Crystal, Symmetry, Case, Functional, Remark, Result
Ta2VRe3, P63/mmc, -, r²SCAN, -, shear modulus 78 GPa; Young's modulus 215 GPa
MnAmSe3, Cmcm, -, r²SCAN, -, states at the Fermi level 0.73 per eV per atom
Ba7Bi3O2, I4/mmm, -, r²SCAN+rVV10, "metallic, and in good metals electrons carry most of the heat", bulk over shear modulus 1.98; longitudinal sound speed 3.14 km/s; transverse sound speed 1.72 km/s; mean sound speed 1.92 km/s; Debye temperature 175 K; minimum lattice thermal conductivity 0.34 W/(m K)
ZrW3Fe8, No. 156, -, r²SCAN, -, states at the Fermi level per eV per atom of its element (Zr 4d) 0.99; states at the Fermi level per eV per atom of its element (W 5d) 1.29; states at the Fermi level per eV per atom of its element (Fe 3d) 0.58
Gd6PoO12, No. 148, -, r²SCAN, -, energy above hull 0.0 meV/atom; cohesive energy 6.36 eV/atom; density 8.08 g/cm³; formation energy with spin-orbit coupling -3.147 eV/atom
SrPd2Ge, No. 166, -, r²SCAN, -, "electrons per atom (filled shells, Pd 4d) 9.4; band centre from the Fermi level (filled shells, Pd 4d) -3.24 eV; electrons per atom (filled shells, Ge 4s) 1.5; band centre from the Fermi level (filled shells, Ge 4s) -8.99 eV; electrons per atom (filled shells, Ge 4p) 3.2; band centre from the Fermi level (filled shells, Ge 4p) -3.12 eV"
YInI4, No. 12, -, r²SCAN+rVV10, -, lowest optical phonon at the zone centre (negative if imaginary) 29.68 cm⁻¹
CaCrO4, No. 141, "hydrogen interstitial, Δμ at the growth limit of lowest defect ΔHf", r²SCAN with HSE06 band edges, -, formation energy with Fermi level at valence band top (charge +1) -1.74 eV; formation energy with Fermi level at valence band top (charge 0) 0.74 eV
CuHgBeAlTe4, No. 82, -, r²SCAN, -, energy of formation -0.35 eV/atom
PtSi, Cmcm, -, r²SCAN, -, colour CIELAB (L*) 73; colour CIELAB (a*) 0.00; colour CIELAB (b*) -4; colour CIELAB (C*) 4
MnC10O2N8H8, No. 2, -, r²SCAN+rVV10 and HSE06, -, static permittivity 4.3
SiAsTe3, R-3, "(0001) surface, ending in 3 Te over Si", r²SCAN+rVV10, -, outer atoms move out from slab middle (Te) 0.01 Å
TlGaSSe, No. 12, -, HSE06, -, calculated smallest direct gap 1.471 eV
Rh2AgIn, P4/mmm, -, r²SCAN, -, lowest optical phonon at the zone centre (negative if imaginary) 137.2 cm⁻¹
Sc3Ru2In3, No. 189, -, r²SCAN, -, reflectance (450 nm) 49 %; reflectance (550 nm) 52 %; reflectance (633 nm) 59 %; reflectance (650 nm) 60 %
"a-Si59N41 (at.%, density 2.619 g/cm³)", -, -, r²SCAN with HSE06's shift, a learned potential made the glass; this method failed a lab check: refractive index, refractive index at 633 nm 2.906
Na3BiCl6, No. 5, -, r²SCAN+rVV10, -, energy above hull 8 meV/atom; cohesive energy 3.15 eV/atom; density 3.08 g/cm³; formation energy with spin-orbit coupling -1.728 eV/atom
amorphous Zr58Al37Ti5 oxide, -, -, r²SCAN+rVV10, a learned potential made the glass; this method failed its lab check; its conductivities tend to be low, Allen-Feldman thermal conductivity (600 K) 1.30 W/(m K)
Cs2Hg3CdF12, No. 166, -, r²SCAN, -, calculated band gap 0.00 eV
NiFe2(PO4)2, No. 14, -, r²SCAN+U, -, mean on site force constant (Ni) 198 N/m; mean on site force constant (Fe) 156 N/m; mean on site force constant (P) 986 N/m; mean on site force constant (O) 335 N/m
AlCrS3, No. 62, -, r²SCAN, -, hole mass (along b) 0.97 m_e; hole mass (along a) 6.4 m_e; hole mass (along c) 30 m_e
V2RuPt, No. 47, "m/n superlattice, m = 2, n = 2", r²SCAN, -, mean distance from Ru to its 12 nearest neighbours 2.668 Å
Zn2FeAl3O8, No. 166, at a temperature of 600 K, r²SCAN+U, -, lattice thermal conductivity 11 W/(m K); isotopically pure lattice thermal conductivity 11 W/(m K); lattice thermal conductivity in 100 nm grains 7.2 W/(m K); lattice thermal diffusivity 2.8 mm²/s; isochoric heat capacity 3.85 MJ/(m³ K); heat capacity weighted anharmonic linewidth percent of frequency 2.5
Zn2Cr7SbSe2S6, No. 162, (2-1-12) facet, r²SCAN, -, surface energy 0.39 J/m2
C6H2ClN3O6, No. 14, -, r²SCAN+rVV10, -, "electrons per atom (filled shells, C 2p) 2.6; band centre from the valence band top (filled shells, C 2p) -4.69 eV; electrons per atom (filled shells, H 1s) 0.7; band centre from the valence band top (filled shells, H 1s) -5.69 eV; electrons per atom (filled shells, O 2p) 4.3; band centre from the valence band top (filled shells, O 2p) -2.80 eV"
RuO2, P42/mnm, -, HSE06, -, density of states within about 0.4 eV of the Fermi level 0.224 states/eV per atom
Cu4As, No. 87, uniaxially strained by -1.2% along [110], PET-OMAD-S (machine-learned potential), -, lowest optical phonon at the zone centre (negative if imaginary) 106.9 cm⁻¹
V4Rh3Ir2, No. 12, -, r²SCAN, -, net moment 0.00 μB/atom
Sr3PuTe4, No. 123, -, r²SCAN+rVV10, -, "sizes of spin moments (with spin-orbit coupling, Pu) 5.29 μB"
ZrAgZnIn, No. 47, -, r²SCAN, -, permittivity at 633 nm (ε1) 2.9; permittivity at 633 nm (ε2) 11
Magnéli phase Ti6O11, -, -, r²SCAN+U, -, bulk modulus 192 GPa
Rb4La3PuO8, R-3m, -, r²SCAN+U, -, volume 19.5 Å³/atom